First-principles data

Hf2NbIn [Cmmm] by r2SCAN+rVV10 → cell volume (Z = 2) 165.1 Å³, volume per atom 20.64 Å³
Mg₃Se₂I₂ [R-3m, No. 166] by DFT (r2SCAN) → cell volume (hexagonal axes) 560.3 Å³, number of formula units Z 3, volume per atom 26.68 Å³
In₄Se₃S [P3m1, No. 156] by rev-vdW-DF2 → cell volume 232.3 Å³, number of formula units Z 1
Co5Ni7B4 [P1] by PET-OMat-S (machine-learned potential) → cell volume 147.9 Å³, number of atoms in the cell 16
SnGe₂ [P-3m1, No. 164] by DFT (PBE) → cell volume 167.6 Å³, number of atoms in the cell 6
Ta5W [P-1] by PET-OMat-S (machine-learned potential) → cell volume (6 atoms) 107.3 Å³, volume per atom 17.88 Å³
wurtzite boron arsenide by r2SCANh → cell volume 54.36 Å³, number of formula units Z 2
C₁₄H₂₄Sn₂ [C2/m, No. 12] by r2SCAN+rVV10 → cell volume (Z = 2) 843.4 Å³
Pd₃Cd [Pm-3m, No. 221] by HISS → cell volume 63.89 Å³, number of atoms in the cell 4, volume per atom 15.97 Å³
Fe₃Co₄Ga [P4/mmm, No. 123] by DFT (r2SCAN) → cell volume 91.76 Å³, number of atoms in the cell 8
Mn3SnC [Cmcm] by DFT (r2SCAN) (remark: doubtful) → cell volume (20 atoms) 269.2 Å³
CaLaPt [Amm2, No. 38] by DFT (r2SCAN) → cell volume 188.5 Å³, number of atoms in the cell 6